First-principles data

| compound | symmetry | theory | result |
|---|---|---|---|
| intermetallic La3Mg2Au3Al | Amm2, No. 38 | r2SCAN | interband ε2 (3 eV) 8.6; interband ε2 (5 eV) 6.7 |
| intermetallic Au2GaBi2 | C2/m, No. 12 | r2SCAN | interband ε2 (3 eV) 12; interband ε2 (5 eV) 4.7 |
| ordered Ba0.25Sr0.75Au | Im-3m, No. 229 | r2SCAN | interband ε2 (0.5 eV) 35; interband ε2 (0.75 eV) 11; interband ε2 (1 eV) 6.5; interband ε2 (1.25 eV) 6.0; interband ε2 (1.5 eV) 5.1; interband ε2 (2 eV) 5.7 |
| La6C2NSe3 | C2/m, No. 12 | r2SCAN | interband ε2 (0.5 eV) 0.63; interband ε2 (0.75 eV) 0.15; interband ε2 (1 eV) 0.92; interband ε2 (1.25 eV) 3.3; interband ε2 (1.5 eV) 5.2; interband ε2 (2 eV) 4.2 |